MgSnAs2 (R3m, no. 160)
functional: SevenNet-0 (machine-learned potential)
cell volume (hexagonal axes, Z = 3): 347.3 Å³
volume per atom: 28.94 Å³

RuNiGe4 (R-3m, no. 166)
functional: GGA-PBEsol
cell volume (hexagonal axes, Z = 3): 286.6 Å³

La2CH2 (I-4m2, no. 119)
functional: PET-OMat-S (machine-learned potential)
cell volume: 262.3 Å³
number of formula units Z: 2
volume per atom: 26.23 Å³

Ir2ZrAl (P4/mmm, no. 123)
functional: r²SCAN
cell volume: 63.12 Å³
number of atoms in the cell: 4